Q: What does DFT-r2SCAN give for triclinic Bi2Pd3RhO8 (P-1)?
A: The resistivity × MFP, worst axis is 134 ×10⁻¹⁶ Ω m².